Formula & Symmetry & Theory & Mean density of states in a window of roughly ±0.2 eV centred on E$_F$ [states/eV per atom] & Spin polarization near E$_F$ [%] & Polycrystalline shear modulus in the Voigt-Reuss-Hill approximation [GPa] & Isotropic Young's modulus in the Voigt–Reuss–Hill (VRH) scheme [GPa] & C$_{11}$ [GPa] & C$_{12}$ [GPa] \\
\hline
CoGd$_3$Sn & Pm$\bar{3}$m, No. 221 & DFT (PBEsol) & 0.908 & 9.95 & 29.98 & 76.29 & 95.57 & 35.99 \\